First-principles data

We ran GFN1-xTB (tight binding) on zinc-blende AlP (space group F-43m) and found that its unit cell volume is 172.1 Å³ and its number of formula units Z is 4.
We ran DFT (r2SCAN) on tetragonal CaO₃Ti and found that its unit cell volume is 223.4 Å³ and its number of atoms in the cell is 20.
When C₁₀H₈O₆Pb (space group No. 15) is calculated with r²SCAN+rVV10, the unit cell volume (100 atoms) is 957.0 Å³ and the volume per atom is 9.570 Å³.
We ran DFT (r2SCAN) on the potassium copper sulfide KCu₄S₃ (space group No. 123) and found that its unit cell volume (8 atoms) is 138.2 Å³ and its volume per atom is 17.28 Å³.
When PtPd2Al (space group P4/mmm) is calculated with DFT-PBEsol, the unit cell volume is 57.32 Å³ and the number of atoms in the cell is 4.
When Cu₄Fe₂O₁₅Sr₄Y₂ (space group No. 69) is calculated with r²SCAN+U, the unit cell volume is 1320 Å³, the number of formula units Z is 4 and the volume per atom is 12.22 Å³.
We ran TM on the tantalum zirconium carbide Ta₄Zr₂C₃ (space group No. 157) and found that its unit cell volume (9 atoms) is 131.5 Å³.
When intermetallic MgAu₂ (space group No. 63) is calculated with DFT (r2SCAN), the unit cell volume is 208.7 Å³ and the number of formula units Z is 4.